DFT results

Ba2O(SO4) (space group C2/m)
functional: r2SCAN
maximum phonon wavenumber: 1193 cm-1
highest Γ-point LO phonon wavenumber: 1193 cm-1
mean phonon frequency: 385 cm-1
Debye characteristic temperature from the first moment of the phonon spectrum: 739 K
largest gap in the phonon spectrum: 351 cm-1
zero-point energy correction: 71.7 meV atom⁻¹

51R-carborundum (space group R3m, No. 160)
functional: r2SCAN
maximum phonon wavenumber: 978 cm-1
highest Γ-point LO phonon wavenumber: 978 cm-1
mean phonon frequency: 602 cm-1
Debye characteristic temperature from the first moment of the phonon spectrum: 1155 K
largest gap in the phonon spectrum: 108 cm-1
zero-point energy correction: 112.0 meV atom⁻¹
experiment: SiC (phase not stated): Debye temperature = 1200 K (298 K); SiC (β, F-43m): zone-centre LO phonon = 976 cm⁻¹

Zr5Ga3 (space group P63/mcm)
functional: r2SCAN
maximum phonon wavenumber: 244 cm-1
mean phonon frequency: 150 cm-1
Debye characteristic temperature from the first moment of the phonon spectrum: 288 K
largest gap in the phonon spectrum: 0 cm-1
zero-point energy correction: 28.0 meV atom⁻¹
specific heat at constant volume at 298 K: 0.286 J/g·K

K₃MnCrO₈ (space group R3m, No. 160)
functional: r2SCAN
maximum phonon wavenumber: 1029 cm-1
highest Γ-point LO phonon wavenumber: 1027 cm-1
mean phonon frequency: 355 cm-1
Debye characteristic temperature from the first moment of the phonon spectrum: 681 K
largest gap in the phonon spectrum: 477 cm-1
zero-point energy correction: 66.0 meV atom⁻¹

ordered Mg₀.₅Hg₀.₅Se (space group R3m, No. 160)
functional: r²SCAN+rVV10
maximum phonon wavenumber: 310 cm-1
highest Γ-point LO phonon wavenumber: 310 cm-1
mean phonon frequency: 146 cm-1
Debye characteristic temperature from the first moment of the phonon spectrum: 280 K
largest gap in the phonon spectrum: 82 cm-1
zero-point energy correction: 27.1 meV atom⁻¹

La₃WO₆(BO₃) (space group P6₃, No. 173)
functional: r2SCAN
maximum phonon wavenumber: 1321 cm-1
highest Γ-point LO phonon wavenumber: 1321 cm-1
mean phonon frequency: 388 cm-1
Debye characteristic temperature from the first moment of the phonon spectrum: 744 K
largest gap in the phonon spectrum: 309 cm-1
zero-point energy correction: 72.1 meV atom⁻¹

BaSc₂S₄ (space group Pnma, No. 62)
functional: r2SCAN
maximum phonon wavenumber: 379 cm-1
highest Γ-point LO phonon wavenumber: 379 cm-1
mean phonon frequency: 202 cm-1
Debye characteristic temperature from the first moment of the phonon spectrum: 387 K
largest gap in the phonon spectrum: 0 cm-1
zero-point energy correction: 37.5 meV atom⁻¹

CsCeS2 (space group R-3m)
functional: r²SCAN+rVV10
maximum phonon wavenumber: 275 cm-1
highest Γ-point LO phonon wavenumber: 275 cm-1
mean phonon frequency: 141 cm-1
Debye characteristic temperature from the first moment of the phonon spectrum: 271 K
largest gap in the phonon spectrum: 29 cm-1
zero-point energy correction: 26.3 meV atom⁻¹